First-principles data

When Ti3Pd3SiGe2 (space group P-62m) is calculated with PET-MAD-S 1.6 (machine-learned potential), the arithmetic mean of the Voigt and Reuss shear moduli is 74.83 GPa, the aggregate Young's modulus Y (VRH) is 194.1 GPa, the C11 is 257.2 GPa, the C12 is 97.20 GPa, the C13 is 126.1 GPa and the C33 is 218.3 GPa. When SnCd3S4 (space group Pm) is calculated with PET-OMat-S (machine-learned potential), the arithmetic mean of the Voigt and Reuss shear moduli is 7.07 GPa, the aggregate Young's modulus Y (VRH) is 19.85 GPa, the Hill-averaged Poisson ratio is 0.403, the longitudinal sound speed in the polycrystalline material is 3.140 km s⁻¹, the polycrystalline transverse sound velocity is 1.266 km s⁻¹ and the Debye temperature Θ_D from the average sound velocity is 141.4 K. When CuHg2AlS4 (space group I-4) is calculated with PBEsol, the arithmetic mean of the Voigt and Reuss shear moduli is 23.73 GPa, the aggregate Young's modulus Y (VRH) is 64.24 GPa, the C11 is 93.79 GPa, the C12 is 64.62 GPa and the C13 is 63.23 GPa. When AgGa4AlS8 (space group P-42m) is calculated with SevenNet-l3i5+D3(BJ) (machine-learned potential), the arithmetic mean of the Voigt and Reuss shear moduli is 21.31 GPa, the aggregate Young's modulus Y (VRH) is 54.71 GPa, the C11 is 67.00 GPa, the C12 is 43.19 GPa, the C13 is 29.15 GPa and the C33 is 51.29 GPa. When BaMgPF (space group P4/nmm) is calculated with PET-OMAD-S (machine-learned potential), the arithmetic mean of the Voigt and Reuss shear moduli is 28.11 GPa, the aggregate Young's modulus Y (VRH) is 70.49 GPa, the C11 is 101.2 GPa, the C12 is 18.31 GPa, the C13 is 32.56 GPa and the C33 is 64.41 GPa. When ScWO4 (space group Cmmm) is calculated with MACE-MPA-0 (machine-learned potential) (remark: doubtful: it relaxed to a cell whose proportions differ from the given one's by over 8%), the arithmetic mean of the Voigt and Reuss shear moduli is 83.01 GPa, the aggregate Young's modulus Y (VRH) is 216.6 GPa, the Hill-averaged Poisson ratio is 0.305, the longitudinal sound speed in the polycrystalline material is 6.700 km s⁻¹, the polycrystalline transverse sound velocity is 3.550 km s⁻¹ and the Debye temperature Θ_D from the average sound velocity is 511.7 K. We ran SevenNet-0 (machine-learned potential) on LaLiIn5 (space group P4/mmm) and found that its arithmetic mean of the Voigt and Reuss shear moduli is 17.35 GPa, its aggregate Young's modulus Y (VRH) is 45.78 GPa, its C11 is 59.11 GPa, its C12 is 32.05 GPa, its C13 is 33.22 GPa and its C33 is 65.54 GPa. We ran PET-OMat-S (machine-learned potential) on Au2Ga (space group P63/mmc) and found that its arithmetic mean of the Voigt and Reuss shear moduli is 13.66 GPa, its aggregate Young's modulus Y (VRH) is 38.81 GPa, its C11 is 78.31 GPa, its C12 is 74.13 GPa, its C13 is 95.49 GPa and its C33 is 159.6 GPa. We ran PET-MAD-S 1.6 (machine-learned potential) on TaSi4C5 (space group P3m1) (remark: doubtful: the cell is unstable against strain in DFT) and found that its arithmetic mean of the Voigt and Reuss shear moduli is 142.7 GPa, its aggregate Young's modulus Y (VRH) is 348.3 GPa, its C11 is 428.4 GPa, its C12 is 94.23 GPa, its C13 is 84.50 GPa and its C33 is 484.9 GPa. When CoPt5 (space group P4/mmm) is calculated with EAM (force field), the arithmetic mean of the Voigt and Reuss shear moduli is 67.96 GPa, the aggregate Young's modulus Y (VRH) is 188.0 GPa, the C11 is 381.7 GPa, the C12 is 210.1 GPa, the C13 is 236.7 GPa and the C33 is 300.5 GPa. When Pd7Tl (space group Fm-3m) is calculated with GFN1-xTB (tight binding), the arithmetic mean of the Voigt and Reuss shear moduli is 21.85 GPa, the aggregate Young's modulus Y (VRH) is 61.96 GPa, the C11 is 141.8 GPa, the C12 is 117.5 GPa, the C44 is 32.37 GPa and the Hill-averaged Poisson ratio is 0.418. We ran PET-OMat-S (machine-learned potential) on LiSmPd2P2 (space group P-3m1) and found that its arithmetic mean of the Voigt and Reuss shear moduli is 40.50 GPa, its aggregate Young's modulus Y (VRH) is 108.2 GPa, its C11 is 190.1 GPa, its C12 is 90.48 GPa, its C13 is 71.59 GPa and its C33 is 150.9 GPa. When YSc4N5 (space group I4/m) is calculated with r2SCAN, the arithmetic mean of the Voigt and Reuss shear moduli is 153.8 GPa, the aggregate Young's modulus Y (VRH) is 367.0 GPa, the C11 is 400.0 GPa, the C12 is 98.05 GPa and the C13 is 102.9 GPa. When Ni2GaSb (space group P-6m2) is calculated with PET-OMat-S (machine-learned potential), the arithmetic mean of the Voigt and Reuss shear moduli is 34.00 GPa, the aggregate Young's modulus Y (VRH) is 93.18 GPa, the C11 is 148.0 GPa, the C12 is 121.2 GPa, the C13 is 88.18 GPa and the C33 is 184.6 GPa. When CoNi3Al2 (space group Cm) is calculated with EAM (force field) (remark: doubtful: it relaxed to a cell whose proportions differ from the given one's by over 8%), the arithmetic mean of the Voigt and Reuss shear moduli is 35.10 GPa, the aggregate Young's modulus Y (VRH) is 92.31 GPa, the Hill-averaged Poisson ratio is 0.315, the longitudinal sound speed in the polycrystalline material is 4.522 km s⁻¹, the polycrystalline transverse sound velocity is 2.350 km s⁻¹ and the Debye temperature Θ_D from the average sound velocity is 336.6 K. We ran SevenNet-l3i5 (machine-learned potential) on Ag2ZnSiO4 (space group I-4) and found that its arithmetic mean of the Voigt and Reuss shear moduli is 10.56 GPa, its aggregate Young's modulus Y (VRH) is 30.61 GPa, its C11 is 119.8 GPa, its C12 is 104.2 GPa, its C13 is 88.54 GPa and its C33 is 109.7 GPa. When Fr3Cs3H2F4 (space group C2/m) is calculated with PET-MAD-S 1.6 (machine-learned potential), the arithmetic mean of the Voigt and Reuss shear moduli is 10.02 GPa, the aggregate Young's modulus Y (VRH) is 25.40 GPa, the ω_max(Γ) of the simulation cell is 614.2 cm-1, the formation energy referenced to the P-3m1 phases of Fr3HF2 and Cs3HF2 is -5.181 meV atom⁻¹, the Hill-averaged Poisson ratio is 0.268 and the longitudinal sound speed in the polycrystalline material is 2.443 km s⁻¹. We ran PBEsol on Ba2SrHf3O9 (space group P-3m1) and found that its arithmetic mean of the Voigt and Reuss shear moduli is 103.1 GPa, its aggregate Young's modulus Y (VRH) is 257.2 GPa, its Hill-averaged Poisson ratio is 0.248, its longitudinal sound speed in the polycrystalline material is 6.151 km s⁻¹ and its polycrystalline transverse sound velocity is 3.562 km s⁻¹. When RuBC (space group Pmm2) (1 + 1 superlattice) is calculated with MACE-MPA-0 (machine-learned potential), the arithmetic mean of the Voigt and Reuss shear moduli is 84.88 GPa, the aggregate Young's modulus Y (VRH) is 234.4 GPa, the ω_max(Γ) of the simulation cell is 707.7 cm-1, the Hill-averaged Poisson ratio is 0.381, the longitudinal sound speed in the polycrystalline material is 7.425 km s⁻¹ and the polycrystalline transverse sound velocity is 3.257 km s⁻¹. We ran MACE-MPA-0 (machine-learned potential) on Sr2Sc (space group I4/mmm) and found that its arithmetic mean of the Voigt and Reuss shear moduli is 10.13 GPa, its aggregate Young's modulus Y (VRH) is 26.17 GPa, its C11 is 33.62 GPa, its C12 is 9.98 GPa, its C13 is 19.23 GPa and its C33 is 24.79 GPa. When Sr4AsBr5 (space group C2/m) is calculated with PET-MAD-S 1.6 (machine-learned potential), the arithmetic mean of the Voigt and Reuss shear moduli is 11.62 GPa, the aggregate Young's modulus Y (VRH) is 28.89 GPa, the Hill-averaged Poisson ratio is 0.243, the longitudinal sound speed in the polycrystalline material is 3.018 km s⁻¹, the polycrystalline transverse sound velocity is 1.758 km s⁻¹ and the Debye temperature Θ_D from the average sound velocity is 175.1 K. When TiOsIrAl (space group F-43m) is calculated with PBEsol, the arithmetic mean of the Voigt and Reuss shear moduli is 149.6 GPa, the aggregate Young's modulus Y (VRH) is 376.8 GPa, the C11 is 456.6 GPa, the C12 is 163.8 GPa, the C44 is 151.7 GPa and the Hill-averaged Poisson ratio is 0.260. When MgGeS2 (space group P4/mmm) is calculated with r2SCAN, the arithmetic mean of the Voigt and Reuss shear moduli is 52.25 GPa, the aggregate Young's modulus Y (VRH) is 126.8 GPa, the C11 is 144.8 GPa, the C12 is 52.67 GPa, the C13 is 24.92 GPa and the C33 is 169.1 GPa. We ran PET-OMat-S (machine-learned potential) on TiSe (space group P-6m2) and found that its arithmetic mean of the Voigt and Reuss shear moduli is 78.62 GPa, its aggregate Young's modulus Y (VRH) is 189.8 GPa, its C11 is 176.4 GPa, its C12 is 59.52 GPa, its C13 is 68.38 GPa and its C33 is 239.5 GPa. When cubic perovskite CsMgCl3 (space group Pm-3m) is calculated with PBEsol, the arithmetic mean of the Voigt and Reuss shear moduli is 21.89 GPa, the aggregate Young's modulus Y (VRH) is 54.50 GPa, the C11 is 63.72 GPa, the C12 is 21.50 GPa and the C44 is 22.43 GPa. When K2InBiIBr5 (space group P1) is calculated with PET-OMat-S (machine-learned potential), the arithmetic mean of the Voigt and Reuss shear moduli is 4.04 GPa, the aggregate Young's modulus Y (VRH) is 10.92 GPa, the ω_max(Γ) of the simulation cell is 138.8 cm-1, the formation energy referenced to the R3 phases of K2InBiBr6 and K2InBiI6 is 1.239 meV atom⁻¹, the Hill-averaged Poisson ratio is 0.353 and the longitudinal sound speed in the polycrystalline material is 2.198 km s⁻¹. When Hg2BeSSe2 (space group P3m1) is calculated with PET-MAD-S 1.6 (machine-learned potential), the arithmetic mean of the Voigt and Reuss shear moduli is 13.24 GPa, the aggregate Young's modulus Y (VRH) is 36.72 GPa, the C11 is 61.03 GPa, the C12 is 46.53 GPa, the C13 is 39.31 GPa and the C33 is 135.6 GPa. When Mn2Zr2CSi2 (space group I4/mmm) is calculated with SevenNet-l3i5 (machine-learned potential), the arithmetic mean of the Voigt and Reuss shear moduli is 48.94 GPa, the aggregate Young's modulus Y (VRH) is 131.6 GPa, the C11 is 213.3 GPa, the C12 is 97.15 GPa, the C13 is 99.53 GPa and the C33 is 252.9 GPa. When Nb3MoRu2 (space group P4/mmm) is calculated with GAM, the arithmetic mean of the Voigt and Reuss shear moduli is 100.2 GPa, the aggregate Young's modulus Y (VRH) is 261.3 GPa, the C11 is 335.8 GPa, the C12 is 181.4 GPa, the C13 is 150.1 GPa and the C33 is 368.6 GPa. We ran PET-OMat-S (machine-learned potential) on NbTa3Co7Cu (space group P3m1) and found that its arithmetic mean of the Voigt and Reuss shear moduli is 86.62 GPa, its aggregate Young's modulus Y (VRH) is 227.8 GPa, its C11 is 357.4 GPa, its C12 is 134.0 GPa, its C13 is 134.6 GPa and its C33 is 327.5 GPa.